Computed values

* K₅Pb₃As₃ (#62): r²SCAN+rVV10 E_form -0.49 eV/atom
* Hg₅ZnS₂Te₄ (#156): SCAN (remark: doubtful: it includes the strain energy of another functional's geometry) E_form -0.21 eV/atom
* BaPt₃Ge₂ (#191): OFR2 E_form -0.65 eV/atom
* Y₆MnGe₂S₁₄ (#143): r2SCAN meta-GGA E_form -1.78 eV/atom
* Sc₃MoRu₄ (#166): r2SCAN meta-GGA E_form -0.51 eV/atom
* Zr4SnC2As (P-6m2): AM05 E_form -0.97 eV/atom
* Sr₃MgOs₂O₉ (#164): r2SCAN meta-GGA E_form -2.35 eV/atom
* Na₃Ce₂ScSe₆ (#12): r²SCAN+rVV10 E_form -1.90 eV/atom